MgVN2 [R-3m] by LDA => unit-cell volume (hexagonal axes, 12 atoms) 105.7 Å³
YNiLi [Pmma] by r2SCAN => conventional cell volume 126.3 Å³, number of formula units Z 2
Ga<sub>5</sub>NP<sub>2</sub>As<sub>2</sub> [R3m] by r2SCAN => cell volume V (hexagonal axes) 582.4 Å³, number of formula units Z 3
Mo<sub>2</sub>S<sub>3</sub>Te [C2/m] by SevenNet-l3i5+D3(BJ) (machine-learned potential) => unit cell volume 459.3 Å³, number of atoms in the cell 24, volume per atom 19.14 Å³
BaSrCuO<sub>3</sub> [Imm2] by SevenNet-l3i5 (machine-learned potential) => unit cell volume (Z = 2) 195.9 Å³
SnGe<sub>3</sub>Se<sub>8</sub> [C2] by BEEF-vdW => conventional cell volume 748.4 Å³, number of formula units Z 2, volume per atom 31.18 Å³
Cr2O3 [P21/c] by r2SCAN+U => cell volume (20 atoms) 192.4 Å³, volume per atom 9.620 Å³
Zr<sub>2</sub>Pd [I4/mcm] by r2SCAN+rVV10 => unit cell volume 239.4 Å³, number of atoms in the cell 12
Sn<sub>2</sub>S<sub>3</sub>Se [P-1] by r2SCAN+D3(BJ) => unit-cell volume (12 atoms) 290.1 Å³
tetragonal terbium phosphate by LDA => unit cell volume 279.6 Å³, number of formula units Z 4, volume per atom 11.65 Å³
Sn<sub>2</sub>Si<sub>3</sub>Ge<sub>5</sub> [Imm2] by PET-OMAD-S (machine-learned potential) => conventional cell volume 476.7 Å³, number of formula units Z 2
ZrMoN<sub>2</sub> [P-3m1] by PET-MAD-S 1.6 (machine-learned potential) => unit cell volume (4 atoms) 45.05 Å³, volume per atom 11.26 Å³
GdNiO<sub>3</sub> (gadolinium nickelate) [Pnma] by r2SCAN => unit cell volume 214.6 Å³, number of formula units Z 4
SbAsO<sub>4</sub> [I4<sub>1</sub>/a] by LDA => unit cell volume 285.9 Å³, number of atoms in the cell 24, volume per atom 11.91 Å³
CuBe [Cmcm] by r2SCAN => unit-cell volume 77.20 Å³, number of atoms in the cell 8
La<sub>2</sub>Ag<sub>2</sub>Zr<sub>3</sub>O<sub>10</sub> [I4/mmm] by LDA => unit-cell volume (Z = 2) 464.8 Å³
Cu<sub>2</sub>SiSe<sub>3</sub> [Cmc2<sub>1</sub>] by r2SCAN+rVV10 => volume of the conventional unit cell (24 atoms) 489.8 Å³
Cs<sub>2</sub>SrI<sub>3</sub>Cl [Immm] by PBEsol => unit cell volume 678.3 Å³, number of formula units Z 2
Ca<sub>2</sub>In<sub>3</sub>Sn [Cm] by PBEsol => unit cell volume 321.3 Å³, number of formula units Z 2
fcc gold by MS2 => volume of the unit cell (4 atoms) 67.72 Å³
CaAl<sub>2</sub>As<sub>2</sub> [R-3m] by r2SCAN => unit cell volume (hexagonal axes, 15 atoms) 349.4 Å³
Zr<sub>2</sub>CN [R-3m] by PET-OMAD-S (machine-learned potential) => conventional cell volume (hexagonal axes, Z = 3) 147.0 Å³, volume per atom 12.25 Å³
W3OsS4 [P-1] by HSE06 => volume of the conventional unit cell 256.0 Å³, number of formula units Z 2
B3N2Sb [P-4m2] by PBEsol => unit cell volume (Z = 2) 112.9 Å³, volume per atom 9.405 Å³